Computed values

Q: What does PET-OMat-S (machine-learned potential) give for the tantalum nickel platinum silicide Ta4Ni3PtSi4 (P-43m)?
A: The conventional cell volume (12 atoms) is 189.5 Å³ and the volume per atom is 15.79 Å³.

Task: estimate the mBEEF result for the tantalum zirconium titanium nitride TaZr2TiN2 (Amm2).
Answer: conventional cell volume (Z = 2) 171.0 Å³

Q: What does rVV10 give for wurtzite GaP?
A: The conventional cell volume is 84.49 Å³, the number of atoms in the cell is 4 and the volume per atom is 21.12 Å³.

Q: What does r2SCAN give for LaPO4 (I41/amd)?
A: The conventional cell volume (24 atoms) is 331.0 Å³ and the volume per atom is 13.79 Å³.